Simulation summary

According to r2SCAN+U, tetragonal BaSmFe2O5 in P4/mmm, No. 123 (remark: 4f levels left out) has an E above hull of 24 meV per atom, a theoretical density of 6.75 g/cc and a total magnetic moment without the 4f contribution of 0.00 μB per formula unit.

According to DFT-HSE06, cubic Sc3Ga5O12 in Ia-3d, No. 230 has a calculated energy band gap of 5.45 eV.